First-principles data

TiNiAl2 (Cmcm, orthorhombic) by HSE -> cell volume V (16 atoms) 227.9 Å³
RhCo7 (P-6m2, hexagonal) by PET-OMat-S (machine-learned potential) -> cell volume V 90.71 Å³, number of atoms in the cell 8
K2Ce(PO4)2 (I41/amd, tetragonal) by BLYP -> cell volume V 883.0 Å³, number of atoms in the cell 52
epsilon-Hf3N2 by GGA-PBEsol -> cell volume V (hexagonal axes) 204.2 Å³, number of atoms in the cell 15, volume per atom 13.62 Å³
T2-MgAl2C2 by PET-OMat-S (machine-learned potential) -> cell volume V (Z = 1) 57.73 Å³
KSiB3 (R-3m, rhombohedral) by r2SCAN+rVV10 -> cell volume V (hexagonal axes, 30 atoms) 384.3 Å³
rutile-type tantalum dioxide by mBEEF -> cell volume V 69.69 Å³, number of formula units Z 2
Hg6SSeTe4 (P3m1, trigonal) by r²SCAN -> cell volume V (Z = 1) 395.6 Å³